First-principles data

## AgScTe2 (space group P3m1, #156)
HSE06 results
density: 5.775 g cm⁻³
mean NN distance: 2.808 Å
unit-cell edge length a: 4.256 Å
c: 7.480 Å
d_avg (Te site to first-shell neighbours): 2.905 Å

## LaYGaIn (space group F-43m)
r2SCAN results
density: 6.379 g cm⁻³
mean NN distance: 3.267 Å
unit-cell edge length a: 7.544 Å
average distance from the In site to its 8 nearest neighbors: 3.267 Å

## Rh3PuB2 (space group P6/mmm, #191)
r2SCAN results
density: 12 g cm⁻³

## MoZn3N4 (space group Pmn21, #31)
r2SCAN results
density: 5.97 g cm⁻³
energy above the convex hull of competing phases: -128 meV per atom
cohesive energy (E_coh): 4.01 eV/atom

## ZrPo3 (space group P21/m, #11)
r²SCAN+rVV10 results
density: 9.24 g cm⁻³
energy above the convex hull of competing phases: 1 meV per atom
cohesive energy (E_coh): 3.90 eV/atom
DOS at the Fermi level: 0.329 per eV per atom

## Ta3C2 (space group R-3c, #167)
r2SCAN results
density: 14.73 g cm⁻³
energy above the convex hull of competing phases: 61 meV per atom
cohesive energy (E_coh): 8.42 eV/atom
DOS at the Fermi level: 0.50 per eV per atom

## ZrLi2Cl6 (space group P-31m, #162)
r²SCAN+rVV10 results
density: 2.62 g cm⁻³
energy above the convex hull of competing phases: -22 meV per atom
cohesive energy (E_coh): 4.07 eV/atom
lab value: ZrLi2Cl6 (phase not stated): density = 2.5 g/cm³ (298 K)

## amorphous Ge37Te50Se13
r²SCAN+rVV10 results
remark: a learned potential made the glass
density: 5.25 g cm⁻³

## amorphous MgO/ZnO-doped SnO2 (16 mol% MgO and 7 mol% ZnO)
r²SCAN+rVV10 results
remark: a learned potential made the glass
density: 6.118 g cm⁻³
Young modulus: 124.007 GPa
mean cationic coordination number ⟨CN⟩: 5.642
average bond length: 2.064 Å
energy of formation: -1.872 eV/atom

## Ta3V5Ru16ZnSi7 (space group I-4m2)
r2SCAN results
density: 10.38 g cm⁻³
energy above the convex hull of competing phases: -16 meV per atom
cohesive energy (E_coh): 6.31 eV/atom
DOS at the Fermi level: 0.07 per eV per atom

## InK3F6 (space group I4/m, #87)
HSE06 results
density: 3.150 g cm⁻³
mean NN distance: 2.260 Å
unit-cell edge length a: 6.303 Å
c: 9.185 Å
average distance from the In site to its 6 nearest neighbors: 2.079 Å

## a-SiO2-MgO (29 mol% MgO, balance SiO2)
r²SCAN+rVV10 results
remark: a learned potential made the glass
density: 2.524 g cm⁻³
Young modulus: 78.828 GPa
mean cationic coordination number ⟨CN⟩: 4.168
average bond length: 1.747 Å
energy of formation: -2.961 eV/atom

## ordered Mg0.5Hg0.5S (space group Pna21, #33)
r²SCAN+rVV10 results
density: 5.01 g cm⁻³
energy above the convex hull of competing phases: 55 meV per atom
cohesive energy (E_coh): 3.09 eV/atom

## Zr0.7B0.3 amorphous alloy
r2SCAN results
remark: a learned potential made the glass
density: 6.18 g cm⁻³

## amorphous Sb56Se44
r²SCAN+rVV10 results
remark: a learned potential made the glass
density: 5.541 g cm⁻³
Young modulus: 23.835 GPa
mean coordination: 2.700
average bond length: 2.730 Å
energy of formation: -0.091 eV/atom

## BeMg24Ca7O32 (space group Cm, #8)
r²SCAN0 results
density: 3.54 g cm⁻³
energy above the convex hull of competing phases: 120 meV per atom